DFT results

cubic CsSnBr3 [Pm-3m] by r²SCAN -> unit cell volume (5 atoms) 199.4 Å³, volume per atom 39.87 Å³
Y₂Ni₂O₇ [Fd3̄m] by HISS -> unit cell volume (Z = 8) 916.6 Å³, volume per atom 10.42 Å³
B₇N₆P [R3m] by mBEEF -> unit cell volume (hexagonal axes) 273.9 Å³, number of atoms in the cell 42
TaNbO4 [P-421m] by GGA-PBE -> unit cell volume 143.6 Å³, number of formula units Z 2
Co5Ni [Cmmm] by SevenNet-0 (machine-learned potential) -> unit cell volume (Z = 2) 130.9 Å³
TcMn₂Ga₂Al₁₀ [Cm] by GGA-PBE -> unit cell volume (30 atoms) 449.7 Å³, volume per atom 14.99 Å³
ordered Mg₀.₅Zn₀.₅SnP₁.₅Sb₀.₅ [P1] by GGA-PBEsol -> unit cell volume (8 atoms) 203.9 Å³, volume per atom 25.49 Å³
MgCd2Se3 [I-4m2] by DFT-LDA -> unit cell volume 317.1 Å³, number of atoms in the cell 12